Simulation summary

- IRa2Sb in R-3m: r²SCAN+rVV10 formation energy from the elements -1.56 eV per atom
- NaZn4SbAs2 in R-3m: DFT-r2SCAN formation energy from the elements -0.30 eV per atom
- Ac2HfO6Zn in I4/m: DFT-r2SCAN formation energy from the elements -3.32 eV per atom
- I6PbTh in P-31c: r²SCAN+rVV10 formation energy from the elements -1.15 eV per atom
- HfZrCSi in P4/mmm: DFT-PBE formation energy from the elements -0.41 eV per atom
- ErPt2Sc in Fm-3m: DFT-PBE formation energy from the elements -1.21 eV per atom
- CSc3Zn in Pm-3m: DFT-r2SCAN formation energy from the elements -0.52 eV per atom
- AgK3Te2 in Ibam: r²SCAN+rVV10 formation energy from the elements -0.88 eV per atom